Calculated properties

Task: estimate the HSE06 hybrid DFT result for Ag2CdSiSe4 in I-42m (+0.5% uniaxial strain along [001]).
Answer: lattice parameter a 5.830 Å, lattice constant c 12.22 Å, density 5.373 g/cm^3, average nearest-neighbor distance 2.433 Å, minimum first-shell distance around Se 2.291 Å and d$_{max}$ from Se to its first coordination shell 2.689 Å

Task: estimate the r2SCAN meta-GGA result for Sc$_{4}$CuZn in #123.
Answer: ⟨V$_{Bader}$⟩(Sc) 15.9 Å3, ⟨V$_{Bader}$⟩(Cu) 25.9 Å3 and ⟨V$_{Bader}$⟩(Zn) 27.2 Å3

Q: What does r2SCAN meta-GGA give for C$_{6}$H$_{7}$BrO$_{3}$ in #1 (remark: doubtful)?
A: The electron band mass is 2.08 m_e.

Q: What does r2SCAN+rVV10 give for Cs3NaU2Te6 in C2/m?
A: The magnetization is 0.097 T and the DOS spin polarization at E$_{F}$ is 100 %.

Q: What does r2SCAN+U give for NaCrVO$_{5}$ in #15?
A: The energy above the hull (EAH) is 36 meV atom⁻¹ and the density is 3.63 g/cm^3.

Q: What does TPSS give for Pb$_{2}$Se$_{3}$ in #167?
A: The near-Fermi-level density of states (DOS, window half-width ≈ 0.2 eV) is 0.843 states/eV per atom.

Q: What does r2SCAN+rVV10 give for AlGeS in #166 (at 300 kelvin)?
A: The median mean free path Λ of thermal energy carriers is 86 nm, the thermal-conductivity-weighted median phonon group velocity is 2.9 km s⁻¹ and the median phonon lifetime (heat-carrying modes) is 32 ps.

Task: estimate the linear response in r2SCAN result for Ti$_{2}$Zn$_{3}$Al$_{3}$ in #99 (spin-orbit: if heavy).
Answer: total EPC strength 0.16